r2SCAN gives YScMg2Ag4 in R-3m a Vzz(Y) of -0.41 ×10²¹ V/m², a (Vxx − Vyy)/Vzz at the Y site of 0.00, a Vzz(Sc) of -0.24 ×10²¹ V/m², a (Vxx − Vyy)/Vzz at the Sc site of 0.00, an absolute value of eQV_zz/h at the scandium nucleus of 1.29 MHz and a maximum scandium nuclear quadrupole resonance (NQR) frequency of 0.277 MHz.